| compound | symmetry | functional | remark | result |
|---|---|---|---|---|
| BaSr₂Tl₃S₃Cl₃ | Cm, #8 | PET-OMAD-S (machine-learned potential) | - | conventional cell volume 741.3 Å³; number of formula units Z 2; volume per atom 30.89 Å³ |
| Mo₂WS₆ | Cm, #8 | SevenNet-l3i5+D3(BJ) (machine-learned potential) | - | volume of the unit cell (Z = 2) 311.5 Å³ |
| TiMnRhGe | F4̄3m, #216 | r2SCAN meta-GGA | - | cell volume 209.8 Å³; number of atoms in the cell 16 |
| Nb2Mo | P-3m1 | PET-OMAD-S (machine-learned potential) | - | conventional cell volume 50.13 Å³; number of atoms in the cell 3; volume per atom 16.71 Å³ |
| Mg₂HfPb | P4/mmm, #123 | r2SCAN meta-GGA | - | cell volume V 86.76 Å³; number of atoms in the cell 4 |
| Sc4Al3C6 | P63/mmc | r2SCAN meta-GGA | - | cell volume V (Z = 2) 316.4 Å³ |
| ScHfIrRh | F4̄3m, #216 | HSE06 hybrid DFT | - | unit cell volume 271.7 Å³; number of atoms in the cell 16 |
| Sc₃Zn | Pm3̄m, #221 | r2SCAN meta-GGA | - | unit-cell volume 84.76 Å³; number of formula units Z 1 |
| K₂RbBiF₆ | R3, #146 | r2SCAN meta-GGA | - | cell volume (hexagonal axes, Z = 3) 619.9 Å³; volume per atom 20.66 Å³ |
| Hf2VCN2 | P3m1 | r2SCAN meta-GGA | - | cell volume 65.57 Å³; number of formula units Z 1; volume per atom 10.93 Å³ |
| Ca2GeSb2 | Cmc21 | PET-OMat-S (machine-learned potential) | - | unit cell volume (Z = 4) 591.9 Å³ |
| Al3NPAs | P3m1 | DFT-LDA | - | unit cell volume 102.8 Å³; number of formula units Z 1 |
| BaLa₄Cr₄TiO₁₅ | Cmmm, #65 | r2SCAN+U | - | volume of the conventional unit cell (50 atoms) 593.5 Å³; volume per atom 11.87 Å³ |
| GeBi2Sb2Se7 | P-3m1 | DFT-LDA | - | unit-cell volume 302.8 Å³; number of formula units Z 1 |
| Rh6CoPt | Cmmm | HSE03 | doubtful | unit cell volume 218.9 Å³; number of formula units Z 2; volume per atom 13.68 Å³ |
| TiV3C2P2 | P3m1 | HSE06 hybrid DFT | - | volume of the unit cell (Z = 1) 88.66 Å³ |
| Na₂UO₂(BO₃) | Cmcm, #63 | HSE06 hybrid DFT | - | unit cell volume 463.3 Å³; number of atoms in the cell 36; volume per atom 12.87 Å³ |
| KLiMgSiS4 | Pca21 | r2SCAN+rVV10 | - | unit-cell volume (Z = 8) 1410 Å³ |
| CaAu4In2Sn | R-3m | HSEsol+SOC | doubtful: it relaxed to a cell whose proportions differ from the given one's by over 8% | cell volume (hexagonal axes) 508.5 Å³; number of atoms in the cell 24; volume per atom 21.19 Å³ |
| BaCu₂Si | C2/m, #12 | DFT (PBEsol) | - | conventional cell volume (8 atoms) 164.8 Å³ |
| Ca₂YCu₂Al₇ | R3̄m, #166 | r2SCAN meta-GGA | - | unit cell volume (hexagonal axes, 36 atoms) 674.6 Å³; volume per atom 18.74 Å³ |
| In4AlAsP4 | R3m | PET-MAD-S 1.6+D3(BJ) (machine-learned potential) | - | volume of the unit cell (hexagonal axes) 743.6 Å³; number of formula units Z 3; volume per atom 24.79 Å³ |
| L11 NiCu | - | DFT (PBEsol) | - | unit-cell volume (hexagonal axes, Z = 3) 65.00 Å³; volume per atom 10.83 Å³ |
| YCr₂Ga₂ | I4/mmm, #139 | DFT (PBEsol) | - | unit cell volume 168.9 Å³; number of atoms in the cell 10; volume per atom 16.89 Å³ |